Simulation summary

formula; symmetry; theory; result
Au2AsS2; C2/m; r2SCAN+rVV10; unit cell volume (Z = 4) 454.0 Å³
Ga2MgSe4; P-42m, tetragonal; PET-OMAD-S+D3(BJ) (machine-learned potential); "unit cell volume 166.2 Å³; number of formula units Z 1"
As2Ni3O8; Cmce, orthorhombic; r2SCAN+U; volume of the conventional unit cell (Z = 4) 546.5 Å³
AsRh; Pnma, orthorhombic; r2SCAN; "conventional cell volume (Z = 4) 124.9 Å³; volume per atom 15.61 Å³"
BaO6SrZr2; P4/mmm, tetragonal; CHGNet 0.3.0 (machine-learned potential); "cell volume V (10 atoms) 151.0 Å³; volume per atom 15.10 Å³"
Mo2S5TeW; Cm, monoclinic; SCAN+rVV10; unit cell volume (Z = 2) 350.6 Å³
ScInAl2N4; P3m1; PET-OMat-S (machine-learned potential); "volume of the unit cell 103.5 Å³; number of formula units Z 1; volume per atom 12.94 Å³"
MgO3Sn; Pnma, orthorhombic; SevenNet-l3i5 (machine-learned potential); "unit cell volume 228.3 Å³; number of atoms in the cell 20"
YIn2Sn; P4/mmm; PBEsol; "volume of the unit cell (4 atoms) 96.88 Å³; volume per atom 24.22 Å³"
GeRu16Si; C2/m, monoclinic; MACE-MPA-0 (machine-learned potential); "unit cell volume 503.0 Å³; number of formula units Z 2; volume per atom 13.97 Å³"
Cs2F5Sb; Cmcm, orthorhombic; LDA; unit cell volume (32 atoms) 627.3 Å³
GaAlNP; P3m1; HSE06; "volume of the conventional unit cell 61.78 Å³; number of atoms in the cell 4; volume per atom 15.44 Å³"
Fe4GaHf; F-43m, cubic; r2SCAN; volume of the conventional unit cell (Z = 4) 324.0 Å³
hexagonal close-packed Ni; -; ADP (force field); conventional cell volume (2 atoms) 21.90 Å³
Fe3Ga4V9; P-43m, cubic; r2SCAN; "unit cell volume 210.6 Å³; number of formula units Z 1"
Hg2SeSnTe2; P-3m1, trigonal; r2SCAN; "volume of the conventional unit cell 166.3 Å³; number of atoms in the cell 6"